Simulation summary

B₂FeMnO₆ (P1̄)
functional: r²SCAN+U
computed dE_g^dir/d ln V: 1.88 eV
slope of ln(magnetic moment) vs. ln(volume): 0.27
bulk modulus: 168 GPa

AuLa₃O₆ (P2/m)
functional: r2SCAN
computed dE_g^dir/d ln V: -3.30 eV
bulk modulus: 116 GPa

CaGeMg (P4/nmm)
functional: r2SCAN
computed dE_g^dir/d ln V: 0.73 eV
bulk modulus: 50.0 GPa

Ba₄Cr₂S₉Ta (P321)
functional: r2SCAN
computed dE_g^dir/d ln V: 0.63 eV
slope of ln(magnetic moment) vs. ln(volume): 0.47
bulk modulus: 53.0 GPa